Simulation summary

L12-ordered Au<sub>3</sub>Cu, (111) biaxial strain, ε = -1% | PET-MAD-S 1.6 (machine-learned potential) | energy relative to the unstrained structure 1.799 meV per atom | average in-plane stress (tensile positive) -1.783 GPa
CaFe2O4-type SrIn<sub>2</sub>O<sub>4</sub> | rMS-RPBEl | calculated minimum vertical band gap 2.324 eV; vs measured: band gap 3.6 eV (tunnel structure)